DFT results

| crystal | symmetry | method | result |
|---|---|---|---|
| anti-Ruddlesden–Popper Ba4As2O | - | r2SCAN+rVV10 | electron DOS mass 0.33 m0; effective electron mass m_n* in the direction of lowest mass 0.22 m0; effective electron mass m_n* in the direction of largest mass 0.84 m0; energy of the next band above the CBM at the same k-point, relative to the CBM 0.62 eV; DOS effective mass m_d* for holes 0.99 m0; effective hole mass m_h* along the direction of smallest mass 0.32 m0 |
| Br9 Cs3 V2 | P63/mmc, hexagonal | a test of r2SCAN+U+rVV10's magnetic order (no splitting calculated) | HSE06-calculated average altermagnetic (AM) splitting of opposite-spin bands 0.000 eV |
| Ca1 Cl6 Cs4 | R-3c, rhombohedral | r2SCAN+rVV10 | density ρ 3.28 g/cm3; energy above the convex hull of competing phases 10 meV/atom; cohesive energy 3.69 eV/atom |
| Cl6 Sb1 Sc1 | R3, rhombohedral | r2SCAN+rVV10 | maximum phonon frequency ω_max at the Gamma point (no NAC) 312 1/cm; position of the strongest Raman peak between 120 and 400 cm⁻¹ 248 1/cm; absolute Raman efficiency of the dominant line in the 120–400 cm⁻¹ window 151.2 10⁻⁹ per cm and steradian; total Raman dS/dΩ (non-LO modes, 120–400 cm⁻¹) 638.1 10⁻⁹ per cm and steradian; contribution of the strongest Raman mode between 120 and 400 cm⁻¹ to the total peak area above 50 cm⁻¹ (without longitudinal optical modes) 17 % |